Within r2SCAN, Fe3Pd4Pt [#51] is found to have a cell volume V of 226.1 Å³ and a number of atoms in the cell of 16.
ZrTiGeS6 [P3m1] was studied in rVV10, where its cell volume V (Z = 1) equals 188.5 Å³ and its volume per atom equals 20.95 Å³.
In3SeS [#10] was studied in PET-OMAD-S (machine-learned potential), where its cell volume V (Z = 2) equals 246.6 Å³.
Within PBEsol, Ti2Co [I4/mcm] is found to have a cell volume V (Z = 4) of 172.1 Å³ and a volume per atom of 14.34 Å³.
Within PBEsol, Ba4SrRh2Pd2Ge4H5F [Imm2] is found to have a cell volume V of 741.4 Å³ and a number of atoms in the cell of 38.
Ca6Se4S [#5] was studied in HSE06, where its cell volume V (22 atoms) equals 605.0 Å³.
Within r2SCAN, V8MoRu2 [C2/m] is found to have a cell volume V (Z = 2) of 294.4 Å³ and a volume per atom of 13.38 Å³.
Within PET-OMAD-S (machine-learned potential), strontium nitride hydride [#164] is found to have a cell volume V of 76.31 Å³, a number of formula units Z of 1 and a volume per atom of 19.08 Å³.
Within r2SCAN+D3(BJ), La2SiBr2 [#166] is found to have a cell volume V (hexagonal axes) of 501.8 Å³ and a number of atoms in the cell of 15.
Within PET-OMat-S (machine-learned potential), CaAu5Zn [#119] is found to have a cell volume V of 272.6 Å³ and a number of formula units Z of 2.
Within r2SCAN+SOC, CaLiGa3 [#119] is found to have a cell volume V of 193.6 Å³ and a number of formula units Z of 2.
ZrTa5C6 [P-3m1] was studied in rSCAN, where its cell volume V (Z = 1) equals 136.2 Å³.
Within r2SCAN, YTiVO6 [#14] is found to have a cell volume V of 397.4 Å³, a number of formula units Z of 4 and a volume per atom of 11.04 Å³.
Within PET-OMat-S (machine-learned potential), Nb2CSi [#166] is found to have a cell volume V (hexagonal axes, Z = 3) of 172.8 Å³.
Within PET-OMat-S (machine-learned potential), MgCd2Co3O6 [#8] is found to have a cell volume V of 329.6 Å³ and a number of atoms in the cell of 24.
Within PET-OMat-S (machine-learned potential), RuPdGe [#129] is found to have a cell volume V of 93.30 Å³ and a number of formula units Z of 2.
Within r2SCAN, Ag8ZnGa7O16 [#166] is found to have a cell volume V (hexagonal axes) of 1151 Å³ and a number of atoms in the cell of 96.
Sr3Ti2SnO9 [#123] was studied in MACE-MPA-0 (machine-learned potential), where its cell volume V (15 atoms) equals 191.8 Å³ and its volume per atom equals 12.78 Å³.
Within HSE06, lithium caesium sulphate [#216] is found to have a cell volume V (Z = 4) of 476.1 Å³ and a volume per atom of 17.00 Å³.
CuAl4GaO8 [#160] was studied in SevenNet-0 (machine-learned potential), where its cell volume V (hexagonal axes, 42 atoms) equals 412.4 Å³ and its volume per atom equals 9.819 Å³.
Cd3S2Se [#44] was studied in HSE06, where its cell volume V (12 atoms) equals 319.2 Å³.
Within rev-vdW-DF2, Nb3TiC4 [#65] is found to have a cell volume V (16 atoms) of 174.6 Å³.
ordered GeS0.5Se0.5 [#26] was studied in rev-vdW-DF2, where its cell volume V equals 178.6 Å³ and its number of atoms in the cell equals 8.
HfNi2Ge [#194] was studied in GAM, where its cell volume V (Z = 2) equals 113.5 Å³ and its volume per atom equals 14.19 Å³.
Within HSEsol, body-centered cubic elemental tantalum is found to have a cell volume V (2 atoms) of 35.28 Å³.
Sr4ZrPb3O12 [#2] was studied in PBEsol, where its cell volume V equals 287.6 Å³ and its number of atoms in the cell equals 20.
Ru2B3 [#194] was studied in WC, where its cell volume V (10 atoms) equals 92.67 Å³.
TaNbS2Te2 [#187] was studied in PBE+D3(BJ), where its cell volume V equals 129.5 Å³ and its number of formula units Z equals 1.
Within PET-OMat-S (machine-learned potential), InGaPAs [P3m1] is found to have a cell volume V of 100.8 Å³, a number of formula units Z of 1 and a volume per atom of 25.19 Å³.
Within r2SCAN, LiPr2TaO6 [#14] is found to have a cell volume V (20 atoms) of 254.8 Å³.
Ru7Si2O12 [#15] was studied in PBEsol, where its cell volume V equals 869.0 Å³ and its number of atoms in the cell equals 84.
Within MS2, La2PtAl3 [R-3m] is found to have a cell volume V (hexagonal axes, Z = 3) of 372.8 Å³ and a volume per atom of 20.71 Å³.